Compound & System & Functional & Remark & Metastable ε(-1/-2) − E$_{v}$ [eV] & Metastable E$_{c}$ − ε(-1/-2) [eV] \\
\hline
monoclinic hafnium(IV) oxide & Mg–Al complex ($\mathrm{Mg_{Hf}}$–$\mathrm{Al_{Hf}}$) & HSE06 & the host may rearrange around Al_Hf–Mg_Hf(-1) & 2.21 & 3.48 \\